Simulation summary

crystal & symmetry & functional & free-carrier plasma frequency [eV] & Fermi-surface rms average of v_F [×10⁵ m/s] & ρ_0λ product [×10⁻¹⁶ Ω m²] & lowest free-carrier plasma energy [eV] & ω_p,max [eV] & resistivity–mean free path product along the best axis [×10⁻¹⁶ Ω m²] \\
\hline
HfNb2Ti2 & P2_1/m & r2SCAN meta-GGA & 2.40 & 2.15 & 20.1 & 2.11 & 2.71 & 16.6 \\